DFT results

| Formula | Symmetry | Theory | Result |
|---|---|---|---|
| TiNiAs | P-62m | r2SCAN meta-GGA | plasma frequency 0.63 eV; Fermi velocity vF (rms) 1.57 ×10⁵ m/s; ρ0λ product 235 ×10⁻¹⁶ Ω m²; minimum plasma energy ħω_p 0.61 eV; highest plasma frequency ωp in any direction 0.67 eV; ρλ product along the best axis 234 ×10⁻¹⁶ Ω m² |
| MgRhIr2 | Imma | r2SCAN meta-GGA | reflectivity for light of wavelength 450 nm 68 %; reflectivity for light of wavelength 550 nm 73 %; reflectivity for light of wavelength 633 nm 75 %; reflectivity for light of wavelength 650 nm 75 % |